{"compound": "C occupying the Si site at the SiO2/Si(001) boundary, graded model", "system": "2D concentration of 1.69×10¹⁴ atoms per cm²", "method": "HSE", "remark": "an idealized interface; this method failed its lab check", "impurity energy at the interface relative to the Si interior [eV]": -0.67, "dopant-induced potential step at the SiO2/Si interface (positive when SiO2 bands rise relative to Si) [eV]": -0.03}